{"formula": "MoSSe", "sg": "Cm", "case": "ultrathin sheet, 1-layer", "xc": "PBE+D3(BJ)", "E_vac − E_VBM [eV]": 5.52}